## Sn3Sb (space group C222)
r2SCAN+rVV10 results
Im ε_inter at ħω = 3 eV: 6.8
Im ε_inter at ħω = 5 eV: 4.7

## Hf₅P₂Te₄ (space group R3̄m)
r2SCAN+rVV10 results
Im ε_inter at ħω = 0.5 eV: 35
Im ε_inter at ħω = 0.75 eV: 35
Im ε_inter at ħω = 1 eV: 30
Im ε_inter at ħω = 1.25 eV: 25
Im ε_inter at ħω = 1.5 eV: 21
Im ε_inter at ħω = 2 eV: 15

## Cr3Si (space group Pm-3n)
DFT-r2SCAN results
Im ε_inter at ħω = 3 eV: 24
Im ε_inter at ħω = 5 eV: 10

## Mo-Fe-Ru-Zn compound MoFeRuZn (space group F4̄3m)
DFT-r2SCAN results
Im ε_inter at ħω = 0.5 eV: 86
Im ε_inter at ħω = 0.75 eV: 71
Im ε_inter at ħω = 1 eV: 50
Im ε_inter at ħω = 1.25 eV: 41
Im ε_inter at ħω = 1.5 eV: 38
Im ε_inter at ħω = 2 eV: 30

## Ag3IF3 (space group C2/m)
DFT-r2SCAN results
Im ε_inter at ħω = 3 eV: 0.50
Im ε_inter at ħω = 5 eV: 2.3

## Ti-Mn-Ag compound Ti₂MnAg (space group P4/mmm)
DFT-r2SCAN results
Im ε_inter at ħω = 3 eV: 23
Im ε_inter at ħω = 5 eV: 8.0

## Mg-In compound MgIn₂ (space group Immm)
DFT-r2SCAN results
Im ε_inter at ħω = 0.5 eV: 80
Im ε_inter at ħω = 0.75 eV: 50
Im ε_inter at ħω = 1 eV: 42
Im ε_inter at ħω = 1.25 eV: 50
Im ε_inter at ħω = 1.5 eV: 37
Im ε_inter at ħω = 2 eV: 20

## Mn6CoRu (space group Cmmm)
DFT-r2SCAN results
Im ε_inter at ħω = 0.5 eV: 34
Im ε_inter at ħω = 0.75 eV: 39
Im ε_inter at ħω = 1 eV: 38
Im ε_inter at ħω = 1.25 eV: 31
Im ε_inter at ħω = 1.5 eV: 24
Im ε_inter at ħω = 2 eV: 28

## Ba-Ca-Al-Sn compound Ba₂CaAlSn₂ (space group Ibam)
DFT-r2SCAN results
Im ε_inter at ħω = 0.5 eV: 33
Im ε_inter at ħω = 0.75 eV: 8.3
Im ε_inter at ħω = 1 eV: 9.7
Im ε_inter at ħω = 1.25 eV: 13
Im ε_inter at ħω = 1.5 eV: 10
Im ε_inter at ħω = 2 eV: 18

## Ba₄OSbTe (space group Cmcm)
r2SCAN+rVV10 results
Im ε_inter at ħω = 0.5 eV: 8.5
Im ε_inter at ħω = 0.75 eV: 10
Im ε_inter at ħω = 1 eV: 3.9
Im ε_inter at ħω = 1.25 eV: 1.4
Im ε_inter at ħω = 1.5 eV: 0.96
Im ε_inter at ħω = 2 eV: 1.6

## Sc2Rh5InSi2 (space group P4/mbm)
DFT-r2SCAN results
Im ε_inter at ħω = 0.5 eV: 50
Im ε_inter at ħω = 0.75 eV: 37
Im ε_inter at ħω = 1 eV: 30
Im ε_inter at ħω = 1.25 eV: 26
Im ε_inter at ħω = 1.5 eV: 20
Im ε_inter at ħω = 2 eV: 18

## Ba-Au-In compound BaAu₄In₄ (space group P4₂/nmc)
DFT-r2SCAN results
Im ε_inter at ħω = 3 eV: 9.5
Im ε_inter at ħω = 5 eV: 3.8

## ordered LaGa₀.₅Al₃.₅ (space group P4mm)
DFT-r2SCAN results
Im ε_inter at ħω = 0.5 eV: 45
Im ε_inter at ħω = 0.75 eV: 48
Im ε_inter at ħω = 1 eV: 48
Im ε_inter at ħω = 1.25 eV: 38
Im ε_inter at ħω = 1.5 eV: 30
Im ε_inter at ħω = 2 eV: 24

## Y3ZrBi5 (space group P63/mcm)
r2SCAN+rVV10 results
Im ε_inter at ħω = 3 eV: 15
Im ε_inter at ħω = 5 eV: 9.5

## La-Cu-Al compound LaCuAl₃ (space group I4̄m2)
DFT-r2SCAN results
Im ε_inter at ħω = 3 eV: 14
Im ε_inter at ħω = 5 eV: 8.6

## Y-Ir-Au-In compound Y₃IrAu₂In₃ (space group P6̄2m)
DFT-r2SCAN results
Im ε_inter at ħω = 0.5 eV: 43
Im ε_inter at ħω = 0.75 eV: 35
Im ε_inter at ħω = 1 eV: 28
Im ε_inter at ħω = 1.25 eV: 17
Im ε_inter at ħω = 1.5 eV: 15
Im ε_inter at ħω = 2 eV: 18

## V-Ir-Al compound VIrAl₂ (space group P4/mmm)
DFT-r2SCAN results
Im ε_inter at ħω = 0.5 eV: 11
Im ε_inter at ħω = 0.75 eV: 20
Im ε_inter at ħω = 1 eV: 21
Im ε_inter at ħω = 1.25 eV: 22
Im ε_inter at ħω = 1.5 eV: 24
Im ε_inter at ħω = 2 eV: 32

## Sr-Pt-Ga compound Sr₃Pt₃Ga₈ (space group C2/m)
DFT-r2SCAN results
Im ε_inter at ħω = 0.5 eV: 66
Im ε_inter at ħω = 0.75 eV: 56
Im ε_inter at ħω = 1 eV: 41
Im ε_inter at ħω = 1.25 eV: 40
Im ε_inter at ħω = 1.5 eV: 29
Im ε_inter at ħω = 2 eV: 23

## Y-Rh-Al compound YRh₂Al₃ (space group P6/mmm)
DFT-r2SCAN results
Im ε_inter at ħω = 0.5 eV: 76
Im ε_inter at ħω = 0.75 eV: 45
Im ε_inter at ħω = 1 eV: 32
Im ε_inter at ħω = 1.25 eV: 19
Im ε_inter at ħω = 1.5 eV: 10
Im ε_inter at ħω = 2 eV: 7.4

## platinum tin antimonide Pt₆SnSb (space group P4/mmm)
DFT-r2SCAN results
Im ε_inter at ħω = 0.5 eV: 29
Im ε_inter at ħω = 0.75 eV: 18
Im ε_inter at ħω = 1 eV: 16
Im ε_inter at ħω = 1.25 eV: 14
Im ε_inter at ħω = 1.5 eV: 10
Im ε_inter at ħω = 2 eV: 32

## palladium platinum germanide PdPtGe₂ (space group P2₁/m)
DFT-r2SCAN results
Im ε_inter at ħω = 3 eV: 15
Im ε_inter at ħω = 5 eV: 10

## C14 Laves phase BaNa₂
DFT-r2SCAN results
Im ε_inter at ħω = 3 eV: 2.1
Im ε_inter at ħω = 5 eV: 0.46

## yttrium manganese iron boride YMnFeB₂ (space group I4̄m2)
DFT-r2SCAN results
Im ε_inter at ħω = 0.5 eV: 55
Im ε_inter at ħω = 0.75 eV: 35
Im ε_inter at ħω = 1 eV: 25
Im ε_inter at ħω = 1.25 eV: 26
Im ε_inter at ħω = 1.5 eV: 20
Im ε_inter at ħω = 2 eV: 16

## NiPd3Se8 (space group C2/m)
r2SCAN+rVV10 results
Im ε_inter at ħω = 0.5 eV: 54
Im ε_inter at ħω = 0.75 eV: 51
Im ε_inter at ħω = 1 eV: 44
Im ε_inter at ħω = 1.25 eV: 38
Im ε_inter at ħω = 1.5 eV: 33
Im ε_inter at ħω = 2 eV: 28